At the DFT (r2SCAN) level, PdCo$_{2}$RhO$_{6}$ in R3 (ordered, space group R3, 50% unlike pairs) shows a magnetic moment per atom of 0.20 μ_B/atom. At the DFT (r2SCAN) level, Ta4NbV in C2/m shows a magnetic moment per atom of 0.00 μ_B/atom. At the r2SCAN+rVV10 level, Co(SCN)2 in C2/m (remark: the magnetic order is undecided) shows a magnetic moment per atom of 0.00 μ_B/atom. According to hybrid DFT (HSE06), Fe2Pt5Zn in I4/mmm (spins alternating (001) planes) has a magnetic moment per atom of 0.00 μ_B/atom. According to DFT (r2SCAN), La$_{3}$Nb$_{4}$C$_{5}$ in Immm has a magnetic moment per atom of 0.01 μ_B/atom. At the r2SCAN+U level, Li4Fe2Cr3Ti3O16 in P1 shows a magnetic moment per atom of 0.07 μ_B/atom. According to hybrid DFT (HSE06), the (10$\bar{1}$0) surface of CoNi$_{3}$ in R$\bar{3}$m (4.2 Å slab) (remark: doubtful: the cells may be in different spin or electronic states, so their differences needn't come from the stated change) has a magnetic moment per atom of 1.16 μ_B/atom. At the DFT (r2SCAN) level, Ti$_{2}$Mn$_{3}$Si in R$\bar{3}$m shows a magnetic moment per atom of 0.19 μ_B/atom.